With HSE06 hybrid DFT, we obtain for TlInSn2Bi2 [P1] (remark: doubtful: it includes the strain energy of another functional's geometry) an energy relative to the Pm order of -3.632 meV/atom.